DFT results

Ba₂Ni₂Rh (space group R3̄m) by r2SCAN+rVV10 → average QTAIM charge of Ba 0.82 e, average QTAIM charge of Ni -0.36 e, average QTAIM charge of Rh -0.80 e
Y2RuPd (space group P4/mmm) by r²SCAN → volume-normalized absorption cross section of a small nanosphere in water (400–700 nm) 21 μm²/μm³, volume-normalized absorption cross section of a small nanosphere in water (700–1350 nm) 5.4 μm²/μm³
CaGeF6 (space group Fm-3m), holes by HSE06 + SOC (remark: The holes are so heavy that they may hop rather than move in bands, which the calculation assumes) → peak thermoelectric power factor per relaxation time at 300 K 27 ×10¹⁰ W/(m K² s), peak thermoelectric power factor per relaxation time at 600 K 30 ×10¹⁰ W/(m K² s), peak thermoelectric power factor per relaxation time at 900 K 29 ×10¹⁰ W/(m K² s)
MgSnN2 (space group I-42d), Sn on Mg's site, in equilibrium with the phases into which the crystal would decompose by r2SCAN with HSE06 band edges (remark: further charges may be stable) → formation energy at the VBM for charge state +2 -2.57 eV, formation energy at the VBM for charge state 0 1.64 eV
Sc₂B₃C (space group Pmm2) by r²SCAN → bulk elastic modulus 215 GPa
Cu₃AgCd₂Si₂S₈ (space group C2) by GGA-PBEsol → average electron effective mass 0.17 m_0
Fe5Pt (space group Cmmm) by r²SCAN → 450 nm reflectance 52 %, 550 nm reflectance 58 %, 633 nm reflectance 57 %, 650 nm reflectance 57 %
La₃Pd₂Al₉ (space group Immm) by r²SCAN → bandwidth of hyperbolic dispersion 0.00 eV, ⟨ε_2^inter⟩ (800–2500 nm) 37
MnGeOSe (space group P21/c) by r²SCAN → Ge–O nearest-neighbor distance 1.82 angstrom, Mn–O nearest-neighbor distance 1.98 angstrom, Ge–Se nearest-neighbor distance 2.45 angstrom
CuFeAlO4 (space group P21) by r2SCAN+U and HSE06 (remark: signs depend on the cell's orientation) → e14 -0.10 C m⁻², e16 0.00 C m⁻², e21 0.01 C m⁻², e22 -0.02 C m⁻², e23 -0.16 C m⁻², e25 -0.10 C m⁻²
Bi₂SeS₂ (space group Immm) by r2SCAN+rVV10 → shear modulus 15.1 GPa, Young's modulus (Y) 40.3 GPa, transverse contraction ratio 0.34, ρ_calc 6.33 g/cm^3, bulk modulus 36.0 GPa, universal anisotropic index 11
Ca₂Zn₃Al (space group Fmmm) by r²SCAN → average volume of calcium atoms by Bader partitioning 14.5 Å³, average volume of zinc atoms by Bader partitioning 25.8 Å³, average volume of aluminum atoms by Bader partitioning 24.3 Å³
Yb₆NbO₁₂ (space group R3̄) by MACE-MPA-0 (machine-learned potential) (remark: without LO-TO splitting) → highest Γ-point phonon frequency 740 cm^-1
MgCdS2 (space group P-4m2) by r²SCAN → computed VBM–CBM gap 2.48 eV
Cr₄AuGeC₂ (space group P6̄m2) by HSE06 → computed VBM–CBM gap 0.00 eV
Sc2HfAl (space group P4/mmm) by r²SCAN → J_s 0.23 T, spin polarization ratio at the Fermi level 0.0 %